Simulation summary

formula  space group  method  result
LiRh2Ge  Fm-3m  DFT (r2SCAN)  atomic volume 12.6 Å³ per atom
2H-LiNbSe2  P63/mmc  r²SCAN+D4  calculated band gap 0.74 eV